DFT results

MVS run on SrAlGaS2Se2 (No. 40) finished: hole mass (harmonic mean over directions) = 0.793 m_e
DFT-r2SCAN run on LaSi (No. 63) finished: nearest neighbours (Si–Si) = 2.48 Å, nearest neighbours (La–Si) = 3.15 Å